{"compound": "Ag3NiF6", "space_group": "P2_1/c", "method": "hybrid DFT (HSE06)", "electronic dielectric constant": 3.46, "refractive index": 1.86, "optical anisotropy Δn": 0.278, "sub-bandgap reflectance": 0.091, "electronic polarizability [Å³ per formula unit]": 14.4}
{"compound": "Hg3ZnS4", "space_group": "P-43m", "method": "hybrid DFT (HSE06)", "electronic dielectric constant": 7.11, "refractive index": 2.67, "optical anisotropy Δn": 0.000, "sub-bandgap reflectance": 0.207, "electronic polarizability [Å³ per formula unit]": 30.6}
{"compound": "Cs2Te", "space_group": "Pnma", "method": "r2SCAN and r2SCAN+rVV10", "electronic dielectric constant": 4.09, "ionic part of the relative permittivity": 4.66, "refractive index": 2.02, "optical anisotropy Δn": 0.058, "sub-bandgap reflectance": 0.115, "electronic polarizability [Å³ per formula unit]": 17.7}
{"compound": "MgFeCrO4", "space_group": "Imma", "method": "r2SCAN+U and HSE06", "electronic dielectric constant": 4.16, "ionic part of the relative permittivity": 7.16, "refractive index": 2.04, "optical anisotropy Δn": 0.016, "sub-bandgap reflectance": 0.117, "electronic polarizability [Å³ per formula unit]": 9.09}
{"compound": "CdAl4P4Se", "space_group": "Cm", "method": "r2SCANh", "electronic dielectric constant": 6.96, "lowest zone-center optical phonon frequency [cm^-1]": 60, "wavenumber of the highest vibrational mode at the Brillouin zone center with TO–LO splitting [cm^-1]": 498}
{"compound": "Zn3Mn9O16", "space_group": "P-4m2", "method": "r2SCAN+U and HSE06", "electronic dielectric constant": 4.58, "ionic part of the relative permittivity": 6.20, "refractive index": 2.14, "optical anisotropy Δn": 0.261, "sub-bandgap reflectance": 0.132, "electronic polarizability [Å³ per formula unit]": 39.9}
{"compound": "Cs4IrO4", "space_group": "C2/m", "method": "hybrid DFT (HSE06)", "electronic dielectric constant": 3.54, "refractive index": 1.88, "optical anisotropy Δn": 0.219, "sub-bandgap reflectance": 0.094, "electronic polarizability [Å³ per formula unit]": 24.5}
{"compound": "Sr3LaNb3O12", "space_group": "R3", "method": "hybrid DFT (HSE06)", "electronic dielectric constant": 4.27, "refractive index": 2.07, "optical anisotropy Δn": 0.166, "sub-bandgap reflectance": 0.121, "electronic polarizability [Å³ per formula unit]": 31.6}
{"compound": "AgInF4", "space_group": "P2_1/c", "method": "DFT (r2SCAN)", "electronic dielectric constant": 2.63, "ionic part of the relative permittivity": 10.2, "refractive index": 1.62, "optical anisotropy Δn": 0.035, "sub-bandgap reflectance": 0.056, "electronic polarizability [Å³ per formula unit]": 7.39}
{"compound": "MgMnSe2", "space_group": "P-4m2", "method": "hybrid DFT (HSE06)", "electronic dielectric constant": 4.79, "refractive index": 2.19, "optical anisotropy Δn": 0.023, "sub-bandgap reflectance": 0.139, "electronic polarizability [Å³ per formula unit]": 13.5}
{"compound": "LiSbF6", "space_group": "R-3", "method": "hybrid DFT (HSE06)", "electronic dielectric constant": 1.99, "refractive index": 1.41, "optical anisotropy Δn": 0.001, "sub-bandgap reflectance": 0.029, "electronic polarizability [Å³ per formula unit]": 6.02}
{"compound": "stannite CuZn2GaSe4", "space_group": "I-42m", "method": "DFT (r2SCAN)", "electronic dielectric constant": 7.69, "ionic part of the relative permittivity": 2.73, "refractive index": 2.77, "optical anisotropy Δn": 0.024, "sub-bandgap reflectance": 0.221, "electronic polarizability [Å³ per formula unit]": 29.4}
{"compound": "AgNbO3", "space_group": "Cmcm", "method": "DFT (r2SCAN)", "remark": "has imaginary modes", "electronic dielectric constant": 7.22, "refractive index": 2.69, "optical anisotropy Δn": 0.016, "sub-bandgap reflectance": 0.209, "electronic polarizability [Å³ per formula unit]": 9.75, "highest LO frequency of the IR-active modes [cm^-1]": 760}
{"compound": "Bi4Te3S3", "space_group": "R3m", "method": "r2SCAN and r2SCAN+rVV10", "electronic dielectric constant": 16.8, "ionic part of the relative permittivity": 48.8, "refractive index": 4.10, "optical anisotropy Δn": 0.962, "sub-bandgap reflectance": 0.370, "electronic polarizability [Å³ per formula unit]": 60.8}
{"compound": "BaTaVO6", "space_group": "P3", "method": "hybrid DFT (HSE06)", "electronic dielectric constant": 3.94, "refractive index": 1.98, "optical anisotropy Δn": 0.321, "sub-bandgap reflectance": 0.109, "electronic polarizability [Å³ per formula unit]": 15.7}
{"compound": "Ca4NiO6", "space_group": "R-3c", "method": "r2SCAN+U", "electronic dielectric constant": 4.96, "ionic part of the relative permittivity": 10.8, "refractive index": 2.23, "optical anisotropy Δn": 0.046, "sub-bandgap reflectance": 0.145, "electronic polarizability [Å³ per formula unit]": 18.0}
{"compound": "BiHP4O12", "space_group": "P-1", "method": "DFT (r2SCAN)", "electronic dielectric constant": 2.83, "ionic part of the relative permittivity": 5.41, "refractive index": 1.68, "optical anisotropy Δn": 0.044, "sub-bandgap reflectance": 0.065, "electronic polarizability [Å³ per formula unit]": 20.8}
{"compound": "Na2CuTiO4", "space_group": "C2/m", "method": "HSE06, on the structure from r2SCAN+U", "electronic dielectric constant": 4.06}
{"compound": "LiNbO3-type MgSnO3", "method": "r2SCANh", "electronic dielectric constant": 3.58, "lowest zone-center optical phonon frequency [cm^-1]": 198, "wavenumber of the highest vibrational mode at the Brillouin zone center with TO–LO splitting [cm^-1]": 747}
{"compound": "NbSeBr3", "space_group": "P2/c", "method": "hybrid DFT (HSE06)", "electronic dielectric constant": 5.08, "refractive index": 2.25, "optical anisotropy Δn": 0.455, "sub-bandgap reflectance": 0.149, "electronic polarizability [Å³ per formula unit]": 19.5}
{"compound": "ZrV2O7", "space_group": "Pa-3", "method": "DFT (r2SCAN)", "electronic dielectric constant": 3.86, "ionic part of the relative permittivity": 13.0, "refractive index": 1.97, "optical anisotropy Δn": 0.000, "sub-bandgap reflectance": 0.106, "electronic polarizability [Å³ per formula unit]": 20.6}
{"compound": "delafossite LuAgO2", "method": "hybrid DFT (HSE06)", "electronic dielectric constant": 4.35, "refractive index": 2.09, "optical anisotropy Δn": 0.056, "sub-bandgap reflectance": 0.124, "electronic polarizability [Å³ per formula unit]": 7.86}
{"compound": "Mg3MnH7", "space_group": "P6_3/mmc", "method": "hybrid DFT (HSE06)", "electronic dielectric constant": 4.32, "refractive index": 2.08, "optical anisotropy Δn": 0.052, "sub-bandgap reflectance": 0.123, "electronic polarizability [Å³ per formula unit]": 12.0}
{"compound": "zincblende GeSi", "method": "DFT (r2SCAN)", "electronic dielectric constant": 12.95, "lowest zone-center optical phonon frequency [cm^-1]": 416, "wavenumber of the highest vibrational mode at the Brillouin zone center with TO–LO splitting [cm^-1]": 416, "maximum eigenvalue of the total (electronic + ionic) static dielectric tensor": 13.0}
{"compound": "BaAu2GeSe4", "space_group": "I222", "method": "r2SCAN and r2SCAN+rVV10", "electronic dielectric constant": 7.39, "ionic part of the relative permittivity": 5.60, "refractive index": 2.72, "optical anisotropy Δn": 0.357, "sub-bandgap reflectance": 0.213, "electronic polarizability [Å³ per formula unit]": 35.7}
{"compound": "Sr2LaGaO5", "space_group": "Fmmm", "method": "DFT (r2SCAN)", "electronic dielectric constant": 3.91, "ionic part of the relative permittivity": 38.0, "refractive index": 1.98, "optical anisotropy Δn": 0.017, "sub-bandgap reflectance": 0.108, "electronic polarizability [Å³ per formula unit]": 15.5}
{"compound": "AgAlTe2", "space_group": "Pmn2_1", "method": "hybrid DFT (HSE06)", "electronic dielectric constant": 8.03, "refractive index": 2.83, "optical anisotropy Δn": 0.045, "sub-bandgap reflectance": 0.229, "electronic polarizability [Å³ per formula unit]": 20.4}
{"compound": "Sr2ZnRhO6", "space_group": "P2_1/c", "method": "r2SCAN and HSE06", "electronic dielectric constant": 7.43, "ionic part of the relative permittivity": 25.4, "refractive index": 2.73, "optical anisotropy Δn": 0.033, "sub-bandgap reflectance": 0.215, "electronic polarizability [Å³ per formula unit]": 19.9}
{"compound": "AuI", "space_group": "P4_2/ncm", "method": "r2SCAN and r2SCAN+rVV10", "electronic dielectric constant": 6.58, "ionic part of the relative permittivity": 1.06, "refractive index": 2.56, "optical anisotropy Δn": 0.142, "sub-bandgap reflectance": 0.193, "electronic polarizability [Å³ per formula unit]": 9.91}
{"compound": "CoC4O4·4H2O", "space_group": "C2/c", "method": "r2SCAN+U+rVV10 and HSE06", "electronic dielectric constant": 2.63, "ionic part of the relative permittivity": 3.59, "refractive index": 1.62, "optical anisotropy Δn": 0.266, "sub-bandgap reflectance": 0.056, "electronic polarizability [Å³ per formula unit]": 16.0}
{"compound": "Ba2SrIn2O6", "space_group": "I4/mmm", "method": "hybrid DFT (HSE06)", "electronic dielectric constant": 3.88, "refractive index": 1.97, "optical anisotropy Δn": 0.062, "sub-bandgap reflectance": 0.107, "electronic polarizability [Å³ per formula unit]": 21.3}
{"compound": "CaS2O7", "space_group": "P-1", "method": "hybrid DFT (HSE06)", "electronic dielectric constant": 2.06, "refractive index": 1.43, "optical anisotropy Δn": 0.028, "sub-bandgap reflectance": 0.032, "electronic polarizability [Å³ per formula unit]": 10.5}